First-principles data

Experiment gives O2Zr (tetragonal, P42/nmc) a smallest direct gap of 5.87 eV (film, nanostructure, 5 nm layers in Al2O3 nanolaminate, Al2O3 absorption subtracted, optical transmission and reflection). According to LDA, tetragonal O2Zr (P4_2/nmc, No. 137) has a calculated Eg (direct) of 4.169 eV.
According to r²SCAN+rVV10, orthorhombic AsLa2Pd (Cmcm, No. 63) has a Pd–Pd nearest-neighbor distance of 2.87 Å and a minimum lanthanum–arsenic bond distance d_min of 2.97 Å.
At the r²SCAN level, Al2SeO6 (Pnnm) (at 600 K) shows an intragranular κ_lat along the a axis (grain size 100 nm) of 6.1 W m⁻¹ K⁻¹, a phonon thermal conductivity in the b direction inside one 100 nm grain of 9.9 W m⁻¹ K⁻¹ and an intragrain lattice thermal conductivity along c for a grain size of 100 nm of 8.7 W m⁻¹ K⁻¹.
At the GGA-PBEsol level, monoclinic CFSr (C2/m, No. 12) shows an ε(0) of 7.9.
According to PET-OMAD-S (machine-learned potential), rhombohedral As4BiGa2In3 (R3m, No. 160) has a bulk modulus of 50 GPa.
At the r²SCAN+rVV10 level, MgBe2N2 (P-3m1) shows a ΔEf of -1.26 eV/atom.
According to r²SCAN, orthorhombic Ag2BaGa3 (Cmcm, No. 63) has a Re(ε) at 633 nm of -4.1 and an imaginary part of the relative permittivity at 633 nm of 26.
At the HSE level, a neutral As interstitial in In3Al2P2As3 (Imm2) (30-atom cell) (remark: doubtful: a missing or small moment may come from starting with too little spin, or none) shows a calculated largest energy gap near the Fermi level of 0.329 eV, a calculated electronic gap between occupied and empty levels of 0.000 eV, a net spin magnetic moment per cell of 0.000 μ_B and a largest single-site spin moment (m_max) of 0.000 μ_B.
At the r²SCAN level, MgScRhO4 (Imma) shows a ΔEf of -2.54 eV/atom.
According to r²SCAN+rVV10, amorphous silicon-boron-hydrogen (6 at.% Si, 60 at.% B and 34 at.% H, 1.976 g/cm3) (remark: a learned potential made the glass) has a cell pressure of 7.8 GPa.
According to GGA-PBEsol, the (1 0 0) surface of monoclinic PdV5 (C2/m, No. 12) (film 4.4 angstroms in thickness) has a workfunction of 3.86 eV.
At the r²SCAN with HSE06 band edges level, a silicon dopant on a phosphorus site in monoclinic P2Sr (P2_1/c, No. 14) (Wyck. 4e, frac. coords 0.43 0.6 0.28, defect's lowest-energy growth limit) shows a defect formation energy at mid-gap of 1.62 eV.